[r²SCAN] La2Pt6InB [R-3m]: lanthanum 5d density of states at the Fermi energy per eV per lanthanum atom = 0.31, lanthanum 4f density of states at the Fermi energy per eV per lanthanum atom = 0.026, platinum 5d density of states at the Fermi energy per eV per platinum atom = 0.11, indium 5s density of states at the Fermi energy per eV per indium atom = 0.028, indium 5p density of states at the Fermi energy per eV per indium atom = 0.21, boron 2p density of states at the Fermi energy per eV per boron atom = 0.11
[r²SCAN] Sr3Ni6As2P4 [Immm]: strontium 4d density of states at the Fermi energy per eV per strontium atom = 0.37, nickel 3d density of states at the Fermi energy per eV per nickel atom = 0.72, arsenic 4s density of states at the Fermi energy per eV per arsenic atom = 0.039, arsenic 4p density of states at the Fermi energy per eV per arsenic atom = 0.46, phosphorus 3p density of states at the Fermi energy per eV per phosphorus atom = 0.51
[r2SCAN+rVV10] La2Ru2I [P63/mmc]: lanthanum 5d density of states at the Fermi energy per eV per lanthanum atom = 0.26, lanthanum 4f density of states at the Fermi energy per eV per lanthanum atom = 0.030, ruthenium 4d density of states at the Fermi energy per eV per ruthenium atom = 0.43, iodine 5p density of states at the Fermi energy per eV per iodine atom = 0.012
[r²SCAN] Zr4Pt [I4/mmm]: zirconium 4d density of states at the Fermi energy per eV per zirconium atom = 0.98, platinum 5d density of states at the Fermi energy per eV per platinum atom = 0.19
[r2SCAN+rVV10] Ta2PtSe6 [C2/m]: platinum 5d density of states at the Fermi energy per eV per platinum atom = 0.096, tantalum 5d density of states at the Fermi energy per eV per tantalum atom = 0.37, selenium 4p density of states at the Fermi energy per eV per selenium atom = 0.055
[r²SCAN] Pa2AgAl3 [P63/mmc]: protactinium 6d density of states at the Fermi energy per eV per protactinium atom = 0.54, protactinium 5f density of states at the Fermi energy per eV per protactinium atom = 1.40, silver 4d density of states at the Fermi energy per eV per silver atom = 0.090, aluminum 3p density of states at the Fermi energy per eV per aluminum atom = 0.17
[r²SCAN] Hf6ZnAl2 [P-62m]: hafnium 5d density of states at the Fermi energy per eV per hafnium atom = 0.94, zinc 3d density of states at the Fermi energy per eV per zinc atom = 0.037, aluminum 3p density of states at the Fermi energy per eV per aluminum atom = 0.23
[r²SCAN] La2Ni2GeSi [P-6m2]: lanthanum 5d density of states at the Fermi energy per eV per lanthanum atom = 0.69, lanthanum 4f density of states at the Fermi energy per eV per lanthanum atom = 0.098, nickel 3d density of states at the Fermi energy per eV per nickel atom = 0.99, germanium 4s density of states at the Fermi energy per eV per germanium atom = 0.023, germanium 4p density of states at the Fermi energy per eV per germanium atom = 1.00, silicon 3p density of states at the Fermi energy per eV per silicon atom = 0.91
[r²SCAN] La3Ag4Ga2 [C2/m]: lanthanum 5d density of states at the Fermi energy per eV per lanthanum atom = 1.01, lanthanum 4f density of states at the Fermi energy per eV per lanthanum atom = 0.15, silver 4d density of states at the Fermi energy per eV per silver atom = 0.075, gallium 4s density of states at the Fermi energy per eV per gallium atom = 0.032, gallium 4p density of states at the Fermi energy per eV per gallium atom = 1.30
[r²SCAN] Ca4Cu2Zn3 [C2/m]: calcium 3d density of states at the Fermi energy per eV per calcium atom = 0.55, copper 3d density of states at the Fermi energy per eV per copper atom = 0.067, zinc 3d density of states at the Fermi energy per eV per zinc atom = 0.006
[r2SCAN+rVV10] NbPdTe2 [P21/c]: palladium 4d density of states at the Fermi energy per eV per palladium atom = 0.18, niobium 4d density of states at the Fermi energy per eV per niobium atom = 0.84, tellurium 5s density of states at the Fermi energy per eV per tellurium atom = 0.006, tellurium 5p density of states at the Fermi energy per eV per tellurium atom = 0.16
[r²SCAN] Nb2CoAu [P4/mmm]: niobium 4d density of states at the Fermi energy per eV per niobium atom = 1.02, cobalt 3d density of states at the Fermi energy per eV per cobalt atom = 0.42, gold 5d density of states at the Fermi energy per eV per gold atom = 0.14
[r2SCAN+rVV10] Ba5LaSe6 [C2/m]: barium 5d density of states at the Fermi energy per eV per barium atom = 0.40, lanthanum 5d density of states at the Fermi energy per eV per lanthanum atom = 0.58, lanthanum 4f density of states at the Fermi energy per eV per lanthanum atom = 0.091, selenium 4p density of states at the Fermi energy per eV per selenium atom = 0.024
[r²SCAN] V5MoFe4 [P4/mmm]: vanadium 3d density of states at the Fermi energy per eV per vanadium atom = 0.76, molybdenum 4d density of states at the Fermi energy per eV per molybdenum atom = 0.28, iron 3d density of states at the Fermi energy per eV per iron atom = 0.41
[r²SCAN] CoPt4Cu [P4/mmm]: cobalt 3d density of states at the Fermi energy per eV per cobalt atom = 1.11, platinum 5d density of states at the Fermi energy per eV per platinum atom = 0.63, copper 3d density of states at the Fermi energy per eV per copper atom = 0.35
[r²SCAN] Ca3Zn8In3 [Immm]: calcium 3d density of states at the Fermi energy per eV per calcium atom = 0.58, zinc 3d density of states at the Fermi energy per eV per zinc atom = 0.007, indium 5s density of states at the Fermi energy per eV per indium atom = 0.047, indium 5p density of states at the Fermi energy per eV per indium atom = 0.38